DFT results

[r2SCAN shifted to the HSE06 gap] HgWO4 (space group C2/c): direct absorption onset at α = 1 μm⁻¹ = 4.14 eV, calculated absorption onset energy minus bandgap = 0.40 eV, direct absorption onset at α = 10 μm⁻¹ = 4.69 eV, direct optical absorption coefficient α at λ = 589 nm = 0.00 per μm, photovoltaic efficiency limit of a 0.5 μm film from direct optical transitions = 0.0 %
[the Boltzmann equation for a metal (on r2SCAN's electron-phonon coupling, with PBEsol's spin-orbit correction)] GeSbTe3 (space group R3m) (remark: relaxed again to a c axis 6% longer than its try's): r2SCAN electron mean free path at 300 K, including any spin-orbit correction = 4.3 nm, phonon contribution to the electrical resistivity at 300 K at the r2SCAN level, with any spin-orbit coupling (SOC) correction included = 59.83 μΩ-cm